Calculated properties

r2SCAN+rVV10 run on KNbB2O6 (R-3, #148) finished: magnetic moment = 0.00 μB/formula unit
r2SCAN+rVV10 run on Ge2As2Se5 (P-3m1, #164) finished: magnetic moment = 0.00 μB/formula unit
DFT-PBE run on ErCrO3 (Pnma) (remark: 4f moments left out) finished: magnetic moment = 0.00 μB/formula unit
DFT-PBE run on WCr3O8 (Pm) (remark: another spin order may be lower) finished: magnetic moment = 7.47 μB/formula unit
DFT-PBEsol run on InAgAu2Co (P3m1, #156) (remark: another spin order may be lower) finished: magnetic moment = 1.25 μB/formula unit
DFT-r2SCAN run on Zn3VZr4 (P4/mmm, #123) finished: magnetic moment = 0.00 μB/formula unit
DFT (LDA) run on Pt9NiMn2 (P-3m1, #164) (remark: another spin order may be lower) finished: magnetic moment = 9.10 μB/formula unit
DFT-PBEsol run on Zn3F7 (Cmmm, #65) finished: magnetic moment = 0.00 μB/formula unit
DFT-r2SCAN run on TlMnRbF6 (Imma, #74) finished: magnetic moment = 0.00 μB/formula unit
DFT-HSE06 run on BiLaK2Te4 (P2/m, #10) finished: magnetic moment = 0.00 μB/formula unit
r2SCAN+rVV10 run on C20H20N6NiO10 (P-1, #2) finished: magnetic moment = 2.00 μB/formula unit
DFT-r2SCAN run on Ni3Ta2 (I4/mmm, #139) finished: magnetic moment = 1.03 μB/formula unit
DFT-r2SCAN run on Tc3Co (P63/mmc) (remark: the magnetic order is undecided) finished: magnetic moment = 0.61 μB/formula unit
r2SCAN+U run on Ba2CrNbO6 (P63/mmc) finished: magnetic moment = 0.00 μB/formula unit
DFT-HSE06 run on BiAg5O4 (P2_1/c, #14) finished: magnetic moment = 0.00 μB/formula unit
MS1 run on AuTi3N (Pm-3m, #221) finished: magnetic moment = 1.06 μB/formula unit
r2SCAN+rVV10 run on Mg19Sb13 (P2/m, #10) finished: magnetic moment = 0.00 μB/formula unit
DFT-r2SCAN run on AcPb3 (R-3m) finished: magnetic moment = 0.00 μB/formula unit
DFT-r2SCAN run on WSrBS5 (Pc, #7) finished: magnetic moment = 0.00 μB/formula unit
DFT-PBE run on OsSr2GeO6 (Fm-3m, #225) (remark: another spin order may be lower) finished: magnetic moment = 2.04 μB/formula unit
DFT (LDA) run on PtMnLaGe2 (I-4m2, #119) finished: magnetic moment = 0.01 μB/formula unit
DFT-r2SCAN run on Sc2Fe3Ru (P63/mmc) finished: magnetic moment = 6.25 μB/formula unit
PBE+U run on Ag2FeO3 (C2/m) finished: magnetic moment = 0.00 μB/formula unit
DFT-HSE06 run on CaB3C4N (Pmm2, #25) finished: magnetic moment = 0.00 μB/formula unit
r2SCAN+rVV10 run on CuBi3Te4Br2 (P31m, #157) finished: magnetic moment = 0.00 μB/formula unit
r2SCAN+U run on Co4Cs6O11 (C2/m, #12) finished: magnetic moment = 0.00 μB/formula unit
revTPSS run on hexagonal VSi2 finished: magnetic moment = 0.00 μB/formula unit
r2SCAN+rVV10 run on RuNi3Sb3 (Cmcm, #63) (remark: the magnetic order is undecided) finished: magnetic moment = 0.62 μB/formula unit
DFT-HSE06 run on K3RbSe2 (P4_2/mcm, #132) finished: magnetic moment = 0.00 μB/formula unit
r2SCAN+rVV10 run on PtY6Cl10 (P-1, #2) finished: magnetic moment = 0.00 μB/formula unit
DFT-r2SCAN run on KAl(SO4)2 (P-3) finished: magnetic moment = 0.00 μB/formula unit
DFT-PBEsol run on RuLaSiO (P4/nmm, #129) finished: magnetic moment = 0.00 μB/formula unit